Computed values

| compound | symmetry | method | result |
|---|---|---|---|
| rhombohedral Ta₄Cr | R3̄m | PBEsol | wavenumber of the lowest-lying optical phonon at the Brillouin zone centre (negative if imaginary) 125.7 cm⁻¹ |
| rhombohedral MgGa₂HfO₆ | R3 | HSE06 | average electron effective mass 0.37 m0 |
| tetragonal WNi₉Al₂ | P4/mmm | r2SCAN | electronic density of states at the Fermi level N(EF) 0.24 per eV per atom |
| tetragonal CaV₂O₄ | I4₁/a | r2SCAN | mass per unit volume 4.28 g/cm3; E_coh 6.06 eV per atom |